Computed values

Tm3Cu4Si4 (space group #71) was studied in r²SCAN, where its unit cell volume equals 367.0 Å³ and its number of formula units Z equals 2.
CsCa(CO3)2 (space group #15) was studied in r²SCAN, where its unit cell volume equals 633.2 Å³, its number of atoms in the cell equals 40 and its volume per atom equals 15.83 Å³.
CdZr2Mo (space group #123) was studied in PET-MAD-S 1.6 (machine-learned potential), where its unit cell volume equals 81.65 Å³ and its number of atoms in the cell equals 4.
HfTa2B6 (space group #191) was studied in r²SCAN, where its unit cell volume (9 atoms) equals 84.15 Å³.
Within GGA-PBEsol, Cs2TaBr6 (space group #225) is found to have a unit cell volume of 1203 Å³, a number of formula units Z of 4 and a volume per atom of 33.43 Å³.
Within GGA-PBE, NaCuHf2Se5 (space group #63) is found to have a unit cell volume (36 atoms) of 877.0 Å³.
Pb2Ge3Si3 (space group Cm) was studied in GGA-PBEsol, where its unit cell volume equals 405.7 Å³, its number of formula units Z equals 2 and its volume per atom equals 25.35 Å³.
Within GGA-PBEsol, LiPdGa2 (space group #225) is found to have a unit cell volume of 226.6 Å³, a number of atoms in the cell of 16 and a volume per atom of 14.16 Å³.